When HfZrCuSi$_4$ (space group Cmcm) is calculated with PBEsol, the bulk modulus K is 142 GPa.

When Ca$_8$Zn$_2$Sn (space group Imm2) is calculated with r2SCAN, the convex hull distance ΔE$_{hull}$ is 38 meV atom⁻¹, the E$_{coh}$ is 2.34 eV/atom, the crystallographic density D$_x$ is 2.69 g/cm^3 and the heat of formation with spin-orbit effects included is -0.264 eV/atom.